Calculated properties

La₄MgTe₇ (No. 8) by HSE06 → calculated band gap 0.86 eV